We ran HISS on La6Co2Ni (P-31m) and found that its unit cell volume is 294.3 Å³, its number of formula units Z is 1 and its volume per atom is 32.70 Å³. When Cs2TlBi3 (P63/mmc) is calculated with r2SCAN+rVV10, the unit cell volume (Z = 2) is 466.4 Å³. We ran N12 on stannite copper zinc germanium sulfide (I-42m, #121) and found that its unit cell volume is 291.5 Å³ and its number of formula units Z is 2. We ran r2SCAN on CsYZnSe3 (Cmcm, #63) and found that its unit cell volume (24 atoms) is 733.1 Å³. We ran PET-OMat-S (machine-learned potential) on RhCu3Pd2 (P4/mmm, #123) and found that its unit cell volume (6 atoms) is 80.78 Å³. We ran PBEsol on AgSc2CSn (P4/mmm) and found that its unit cell volume (Z = 1) is 87.22 Å³. We ran PET-OMat-S (machine-learned potential) on MoTiN2 (C2, #5) and found that its unit cell volume (24 atoms) is 237.0 Å³. We ran TM on NiCu4 (C2/m, #12) (remark: doubtful: the cell isn't fully relaxed) and found that its unit cell volume is 110.5 Å³ and its number of formula units Z is 2. We ran PBEsol on AgAlSSe (I212121, #24) and found that its unit cell volume is 356.1 Å³ and its number of formula units Z is 4. We ran GFN1-xTB (tight binding) on Ru11Ir (Pmm2, #25) and found that its unit cell volume is 169.6 Å³ and its number of atoms in the cell is 12. We ran r2SCAN on thorium diarsenide (Pnma, #62) and found that its unit cell volume is 291.2 Å³ and its number of atoms in the cell is 12. We ran HSE06 on Ni2Pt2Al (C2/m, #12) and found that its unit cell volume (Z = 2) is 129.8 Å³. We ran optB86b-vdW on MoSeBr (F-43m, #216) and found that its unit cell volume (48 atoms) is 1049 Å³. When copper(II) bromide (P4/mmm, #123) is calculated with GFN1-xTB (tight binding), the unit cell volume (3 atoms) is 86.98 Å³. When ordered Ba0.5Sr0.5Cu2 (Immm, #71) is calculated with r2SCAN+rVV10, the unit cell volume is 273.6 Å³, the number of atoms in the cell is 12 and the volume per atom is 22.80 Å³. We ran SOGGA11 on Ba2CuAgGe6 (Amm2, #38) and found that its unit cell volume is 458.8 Å³, its number of formula units Z is 2 and its volume per atom is 22.94 Å³. When As2O3 (C2) is calculated with r2SCAN+D4, the unit cell volume is 336.6 Å³, the number of atoms in the cell is 20 and the volume per atom is 16.83 Å³. We ran MACE-MPA-0 (machine-learned potential) on D019 MoCo3 (P63/mmc, #194) and found that its unit cell volume is 92.59 Å³ and its number of formula units Z is 2. When vanadium arsenide (P63/mmc, #194) is calculated with r2SCAN, the unit cell volume (8 atoms) is 133.7 Å³. We ran optB88-vdW on 1T-niobium ditelluride (P-3m1, #164) and found that its unit cell volume is 86.00 Å³ and its number of atoms in the cell is 3. We ran optB88-vdW on Mg5S2Se2Te (I-4m2, #119) and found that its unit cell volume is 537.0 Å³ and its number of atoms in the cell is 20. When LaRe2Si2 (Imma, #74) is calculated with r2SCAN, the unit cell volume (Z = 4) is 370.8 Å³. When Fe2PdS4 (P4122, #91) is calculated with r2SCAN+rVV10, the unit cell volume is 482.7 Å³, the number of atoms in the cell is 28 and the volume per atom is 17.24 Å³. We ran r2SCAN on Ba4Sr3LaIr4Ta4O24 (P-43m) and found that its unit cell volume is 528.0 Å³ and its number of atoms in the cell is 40.